Computed values

With r2SCAN+rVV10, we obtain for orthorhombic HfO8S2 in Pnma, No. 62 a volume of the conventional unit cell (Z = 4) of 502.9 Å³ and a volume per atom of 11.43 Å³.